{"formula": "SrGe2F6", "sg": "C2/m", "xc": "r²SCAN+rVV10", "nearest neighbours (Ge–F) [Å]": 1.84, "nearest neighbours (Sr–F) [Å]": 2.48}
{"formula": "CaY2ZrO6", "sg": "R3", "case": "cobalt at the zirconium position, growth conditions most conducive to defect formation", "xc": "r²SCAN with HSE06 band edges", "remark": "further charges may be stable", "formation energy with Fermi level in mid gap [eV]": 0.99}
{"formula": "LaRuGeO", "sg": "P4/nmm", "xc": "r²SCAN+rVV10", "permittivity at 633 nm (ε1)": 8.6, "permittivity at 633 nm (ε2)": 4.3}
{"formula": "YNi2Ga2", "sg": "I4/mmm", "xc": "r²SCAN+rVV10, from the Fermi surface", "mean plasma frequency [eV]": 4.90}